Simulation summary

Q: What does PBE+U give for EuScNi₄B₄ [P4mm] (remark: another spin order may be lower)?
A: The total magnetic moment is 6.99 μB/formula unit.

Task: estimate the r2SCAN meta-GGA result for CrVWO₆ [P4₂nm].
Answer: total magnetic moment 0.00 μB/formula unit

Q: What does r2SCAN meta-GGA give for LaFe₂GeC [Cmcm]?
A: The total magnetic moment is 0.00 μB/formula unit.

Task: estimate the r2SCAN+rVV10 result for K₄Mg₂SiAs₄ [I4̄2m].
Answer: total magnetic moment 0.00 μB/formula unit